Simulation summary

DFT-PBEsol predicts that Ni8AgAu (P2/m) has a cell volume V (10 atoms) of 118.8 Å³.

DFT-r2SCAN predicts that KNiPu2S4 (Cmcm) has a cell volume V of 750.7 Å³ and a number of atoms in the cell of 32.

vdW-DF2 gives Rh₅Pt (P4/mmm, No. 123) a cell volume V (Z = 1) of 93.98 Å³.

vdW-DF-cx predicts that ZrTi3Si4 (Pm) has a cell volume V of 124.1 Å³ and a number of atoms in the cell of 8.

DFT-PBE predicts that Y₃PbC (Pm3̄m, No. 221) has a cell volume V of 118.9 Å³, a number of atoms in the cell of 5 and a volume per atom of 23.77 Å³.

rMS-RPBEl gives La₂InGe (Fm3̄m, No. 225) a cell volume V of 455.3 Å³, a number of formula units Z of 4 and a volume per atom of 28.46 Å³.

vdW-DF-C09 gives titanium nitride fluoride (F4̄3m, No. 216) a cell volume V of 116.8 Å³ and a number of formula units Z of 4.

PET-MAD-S 1.6 (machine-learned potential) gives HgSTe₄ (Pmmn, No. 59) a cell volume V of 384.7 Å³ and a number of formula units Z of 2.

DFT (LDA) predicts that Cs₂CaMgF₆ (Fm3̄m, No. 225) has a cell volume V of 621.2 Å³ and a number of atoms in the cell of 40.

DFT-PBEsol predicts that NbNi (P2₁/m, No. 11) has a cell volume V (Z = 2) of 55.33 Å³.

DFT-r2SCAN predicts that AgAuAl₂Se₄ (I4̄, No. 82) has a cell volume V (16 atoms) of 390.4 Å³.

DFT-r2SCAN predicts that LiMnP₂ (P6₃/mmc, No. 194) has a cell volume V of 108.4 Å³, a number of formula units Z of 2 and a volume per atom of 13.55 Å³.

MACE-MPA-0 (machine-learned potential) gives BaLuTe₂ (P4/mmm, No. 123) a cell volume V of 143.4 Å³ and a number of atoms in the cell of 4.

DFT-r2SCAN predicts that stannite CZSiS (I4̄2m, No. 121) has a cell volume V of 286.3 Å³, a number of formula units Z of 2 and a volume per atom of 17.89 Å³.

DFT-PBEsol gives NaCaP (P6̄2m, No. 189) a cell volume V (Z = 3) of 200.0 Å³ and a volume per atom of 22.23 Å³.

r2SCAN+D3(BJ) predicts that BeCdSn₂P₄ (I4̄, No. 82) has a cell volume V of 355.1 Å³, a number of atoms in the cell of 16 and a volume per atom of 22.20 Å³.

r2SCAN+rVV10 predicts that AsTeBr (C2/m) has a cell volume V (12 atoms) of 343.2 Å³.

r2SCAN+rVV10 gives BaYAuSe₃ (P2₁/m, No. 11) a cell volume V of 327.2 Å³ and a number of formula units Z of 2.

DFT-PBEsol predicts that TlVF₆ (R3̄, No. 148) has a cell volume V (hexagonal axes) of 422.4 Å³, a number of atoms in the cell of 24 and a volume per atom of 17.60 Å³.

DFT-PBEsol predicts that Ni₂PdCuSn₄ (P3̄m1, No. 164) has a cell volume V (Z = 1) of 142.5 Å³.

SevenNet-0 (machine-learned potential) gives CuLaTe₂ (R3̄m, No. 166) a cell volume V (hexagonal axes) of 342.3 Å³ and a number of formula units Z of 3.

SevenNet-l3i5 (machine-learned potential) predicts that Zr₂N₂O (I4/mmm, No. 139) has a cell volume V (10 atoms) of 183.1 Å³ and a volume per atom of 18.31 Å³.

optB88-vdW gives platinum disulphide (P3̄m1, No. 164) (remark: doubtful: it relaxed to a cell whose proportions differ from the given one's by over 8%) a cell volume V of 57.42 Å³, a number of formula units Z of 1 and a volume per atom of 19.14 Å³.

DFT-r2SCAN predicts that LiAcNH (P4/nmm) has a cell volume V (8 atoms) of 115.3 Å³.

DFT-PBEsol gives Tl₃AgH₄ (Imm2, No. 44) a cell volume V of 265.8 Å³ and a number of formula units Z of 2.

PET-OMAD-S+D3(BJ) (machine-learned potential) predicts that Bi₄S₃Te₃ (C2/m, No. 12) has a cell volume V of 570.7 Å³, a number of formula units Z of 2 and a volume per atom of 28.53 Å³.

DFT-r2SCAN predicts that LaLuY2O6 (Cm) has a cell volume V (Z = 2) of 281.5 Å³.

r2SCAN+rVV10 predicts that FeOCl-type titanium nitride iodide has a cell volume V of 124.9 Å³ and a number of formula units Z of 2.

DFT-r2SCAN predicts that Sc₂In₃AlN₆ (Amm2, No. 38) has a cell volume V of 280.0 Å³ and a number of formula units Z of 2.

PBEsol+D3(BJ) gives C2H6Hg (P21/c) a cell volume V (Z = 2) of 172.7 Å³.

DFT-r2SCAN predicts that Fe₅Co₂P (Cmcm, No. 63) has a cell volume V of 372.2 Å³ and a number of atoms in the cell of 32.

r2SCANh gives Cs₂LuGaO₄ (I4̄, No. 82) a cell volume V of 323.7 Å³ and a number of formula units Z of 2.